Computed values

NbW2MoS8 [No. 156], +1.2% uniaxial strain along [1-100] / r²SCAN+rVV10 / mean ε_trans: -0.238 %
HfZr2Ru3 [No. 123], -3% uniaxial strain along [001] / DFT-r2SCAN / mean ε_trans: 0.651 %
Ca2Au4Zn3Ga [No. 115], -1.5% uniaxial strain along [110] / DFT-r2SCAN / mean ε_trans: 0.541 %